{"formula": "Ga2Al3BSb4As2", "sg": "Cm", "xc": "r2SCAN meta-GGA", "cell volume V (24 atoms) [Å³]": 603.1}